| Formula | Space group | System | Theory | Remark | Result |
|---|---|---|---|---|---|
| calcium aluminum nitride (Ca₃Al₂N₄) | C2/c, monoclinic | v(N), 8f site, fractional coordinates 0.16, 0.07, 0.58 | HSE06 | further charges may be stable | (3+/2+) charge transition level above the VBM 0.47 eV; (3+/2+) charge transition level below the CBM 3.28 eV; (2+/+) charge transition level above the VBM 1.05 eV; (2+/+) charge transition level below the CBM 2.69 eV |
| BaGeF₆ (barium fluorogermanate) | R3̄m, rhombohedral | As(Ge) | HSE06 | - | (+/−) charge transition level above the VBM 5.31 eV; (+/−) charge transition level below the CBM 3.26 eV |
| rock-salt barium monoselenide | Fm3̄m, cubic | K(Ba) | r²SCAN+rVV10 with HSE06 band edges | further charges may be stable | (0/−) charge transition level above the VBM 0.36 eV; (0/−) charge transition level below the CBM 2.45 eV |
| baddeleyite-type hafnium(IV) oxide | - | Cu(Hf) | HSE06 | - | (−/2−) charge transition level above the VBM 1.36 eV; (−/2−) charge transition level below the CBM 4.35 eV; (2−/3−) charge transition level above the VBM 4.22 eV; (2−/3−) charge transition level below the CBM 1.50 eV |
| Sr2ScGaO5 | Ima2 | La on Sr's site | HSE06 | - | (+/−) charge transition level above the VBM 3.84 eV; (+/−) charge transition level below the CBM 0.67 eV |
| yttrium indium sulfide (YIn₃S₆) | P2₁/m, monoclinic | Sn(In), Wyckoff position 2e at (0.98, 0.25, 0.7) | DD-RSH-CAM | further charges may be stable | (+/−) charge transition level above the VBM 1.82 eV; (+/−) charge transition level below the CBM 0.34 eV |
| barium titanium sulfide (Ba₂TiS₄) | P2₁/m, monoclinic | Cr(Ti) | HSE06 | - | (+/0) charge transition level above the VBM 0.50 eV; (+/0) charge transition level below the CBM 2.80 eV; (0/−) charge transition level above the VBM 2.04 eV; (0/−) charge transition level below the CBM 1.26 eV; (−/2−) charge transition level above the VBM 3.02 eV; (−/2−) charge transition level below the CBM 0.28 eV |
| Cd₃Se₂S | Cc, monoclinic | v(S) | DD-RSH-CAM | further charges may be stable | (2+/0) charge transition level above the VBM 1.49 eV; (2+/0) charge transition level below the CBM 0.71 eV |
| sodium palladium oxide (Na₂PdO₂) | Immm, orthorhombic | v(O) | r²SCAN with HSE06 band edges | - | (0/−) charge transition level above the VBM 2.34 eV; (0/−) charge transition level below the CBM 0.77 eV |
| Ti2Ru3As2 | R3m | N on As's site, site 3a at 0 0 0.25 | r²SCAN with HSE06 band edges | further charges may be stable | (2−/4−) charge transition level above the VBM 0.53 eV; (2−/4−) charge transition level below the CBM 0.36 eV |
| ZrSi₂O₆ | C2/c, monoclinic | Siᵢ | DD-RSH-CAM | - | (4+/2+) charge transition level above the VBM 4.30 eV; (4+/2+) charge transition level below the CBM 4.88 eV; (2+/+) charge transition level above the VBM 5.95 eV; (2+/+) charge transition level below the CBM 3.22 eV; (+/0) charge transition level above the VBM 6.48 eV; (+/0) charge transition level below the CBM 2.70 eV |
| GeNb2O6 | Cc | As on Ge's site | r²SCAN with HSE06 band edges | further charges may be stable | (+/0) charge transition level above the VBM 2.33 eV |